Computed values

1. SrCa7Mn7CrO21 (space group #1): hybrid DFT (HSE06) theoretical spin-resolved band gap (one channel) 3.03 eV
2. Rb3Pa2PuTe6 (space group C2/m): hybrid DFT (HSE06) theoretical spin-resolved band gap (one channel) 2.44 eV
3. CsPa2O6 (space group Fd-3m): hybrid DFT (HSE06) theoretical spin-resolved band gap (one channel) 5.24 eV
4. Ba3TiIr2O9 (space group P63/mmc): hybrid DFT (HSE06) theoretical spin-resolved band gap (one channel) 3.48 eV